Computed values

With DFT-r2SCAN, we obtain for the PtIn2/AlGaN2(000-1) contact an interfacial energy of 2.02 J m-2.

Calculations on the Mo3Os/Si(100) contact with DFT-r2SCAN yield an interfacial energy of 0.82 J m-2.

Calculations on YPd3 on SiGe(001) with DFT-r2SCAN yield an interfacial energy of 0.07 J m-2.

With DFT-r2SCAN, we obtain for the Tm/GaSb(100) contact an interfacial energy of -2.47 J m-2.

With DFT-r2SCAN, we obtain for the VP/AlN(0001) contact an interfacial energy of 2.08 J m-2.

Calculations on the Al/AlSb(001) contact with DFT-r2SCAN yield an interfacial energy of 1.03 J m-2.

Calculations on the Sc3Si5/Cd2SeTe(110) contact with DFT-r2SCAN yield an interfacial energy of 0.13 J m-2.

With DFT-r2SCAN, we obtain for TiRu on GaN(0001) an interfacial energy of 1.90 J m-2.

Calculations on the LaPd3/c-BN(110) contact with DFT-r2SCAN yield an interfacial energy of 3.27 J m-2.

Calculations on the TaPd2/diamond(110) contact with DFT-r2SCAN yield an interfacial energy of 4.19 J m-2.

Calculations on the ScNi/β-Ga2O3(001) contact with DFT-r2SCAN yield an interfacial energy of -3.58 J m-2.

Calculations on ScSi on Si(110), with segregated C with DFT-r2SCAN yield an interfacial energy of 1.17 J m-2.

With DFT-r2SCAN, we obtain for Au on AlSb(110) an interfacial energy of -0.0995 J m-2.

With DFT-r2SCAN, we obtain for the Ru2P/diamond(100) contact an interfacial energy of 3.84 J m-2.